## ordered Mg0.5Cd0.5Se in P-4m2, interstitial H, growth conditions most conducive to defect formation
r2SCAN+rVV10 with HSE06 band edges results
charge-state +1 formation energy (E_F at the VB maximum): 0.46 eV
charge-state 0 formation energy (E_F at the VB maximum): 2.73 eV
charge-state -1 formation energy (E_F at the VB maximum): 3.88 eV

## Mg3Hf2TiIr3Al3 in Imm2, +1.5% biaxial strain in the (001) plane, other dimensions held
GLLB-SC results
theoretical E_g (direct): 1.602 eV

## In2Zn2MgSr in P-3m1
r2SCAN meta-GGA results
C11: 98.5 GPa
C12: 45.0 GPa
C13: 22.1 GPa
C33: 66.3 GPa
C44: 7.9 GPa
C14: -7.3 GPa

## Rh2MgB2 in Fddd
r2SCAN meta-GGA results
principal component of the electric field gradient at the magnesium site: 1.49 ×10²¹ V/m²
electric field gradient asymmetry η at the magnesium nucleus: 0.76
modulus of the magnesium nuclear quadrupole coupling e²Qq/h: 7.19 MHz
max. NQR freq. (Mg): 1.98 MHz
principal component of the electric field gradient at the rhodium site: 11.9 ×10²¹ V/m²
electric field gradient asymmetry η at the rhodium nucleus: 0.54

## ordered Hg0.4Zn0.6S in R3m, uniaxial strain ∥ [11-20]: +1%
Stillinger-Weber (force field) results
lowest Γ-point phonon frequency excluding acoustic modes (imaginary reported as negative): 33.77 cm⁻¹

## CuPtZr4 in P4/mmm
r2SCAN meta-GGA results
Drude plasma energy ħΩ_p: 3.71 eV
rms band velocity at the Fermi level: 4.17 ×10⁵ m/s
ρ_0λ product: 16.6 ×10⁻¹⁶ Ω m²
min. plasma freq.: 2.89 eV
largest principal plasma frequency: 4.05 eV
electrical resistivity times electron mean free path (ρ·λ) for transport along the best axis: 13.8 ×10⁻¹⁶ Ω m²

## marcasite FeTe2
r2SCAN meta-GGA results
Fe a-axis RMS displacement at 298 K: 0.061 Å
b-axis RMS displacement of Fe at 298 K: 0.060 Å
298 K rms displacement ⟨u_c²⟩^(1/2) of iron atoms: 0.063 Å
Te a-axis RMS displacement at 298 K: 0.063 Å
b-axis RMS displacement of Te at 298 K: 0.062 Å
298 K rms displacement ⟨u_c²⟩^(1/2) of tellurium atoms: 0.065 Å

## VNbCrO6 in P4_2nm
r2SCAN+U results
remark: has imaginary modes; without LO-TO splitting
highest Γ-point phonon frequency: 819 cm⁻¹

## BaFe2P2O8 in P1
r2SCAN+U results
shear modulus: 42 GPa
elastic modulus: 105 GPa

## Sn2Ir2Ca in P4/nmm
r2SCAN meta-GGA results
DOS(E_F) (with SOC): 0.43 per eV per atom

## Sn2LaNaO6 in P4/mmm
SCAN results
remark: doubtful
orientationally averaged effective hole mass (harmonic average): 2.026 mₑ

## SnRb2As2 in Ibam, holes
r2SCAN + spin-orbit coupling results
remark: The undoped crystal's own electrons and holes change the coefficient by 10 μV/K or more up to 10¹⁸ per cm³ at 900 K, and the second set's often at heavier doping and lower temperature too. Those values hang on the gap, and on giving electrons and holes the same relaxation time. r2SCAN usually makes a gap too narrow
Seebeck coefficient (1e+18 cm⁻³ doping, 600 K): 655 uV/K
Seebeck coefficient (1e+19 cm⁻³ doping, 600 K): 457 uV/K
Seebeck coefficient (1e+20 cm⁻³ doping, 600 K): 265 uV/K
Seebeck coefficient (1e+21 cm⁻³ doping, 600 K): 107 uV/K

## NbNi4Cu3O12 in Im-3
r2SCAN+U results
distance between the nearest nickel and oxygen atoms: 1.90 Å
distance between the nearest copper and oxygen atoms: 1.93 Å
distance between the nearest niobium and oxygen atoms: 2.37 Å

## CsBi3S5 in Pnma
r2SCAN meta-GGA results
r2SCAN band gap before spin-orbit correction: 1.73 eV

## FeNi4Cu2 in C2/m
r2SCAN meta-GGA results
C11: 298 GPa
C12: 177 GPa
C13: 114 GPa
C22: 251 GPa
C23: 165 GPa
C33: 298 GPa

## OsIn3K3O8 in R-3m
r2SCAN meta-GGA results
volume per atom: 15.1 Å³ per atom